- Ni2TaTe3 in P21/m: r2SCAN+rVV10 cell volume 273.2 Å³, number of atoms in the cell 12
- epsilon-tantalum nitride in P-62m: SevenNet-0 (machine-learned potential) unit cell volume (Z = 3) 69.28 Å³, volume per atom 11.55 Å³
- intermetallic GaAl2 in I4/mmm: PET-OMat-S (machine-learned potential) unit-cell volume 102.3 Å³, number of atoms in the cell 6
- indium sulfide in Cm: rVV10 volume of the unit cell 236.3 Å³, number of formula units Z 2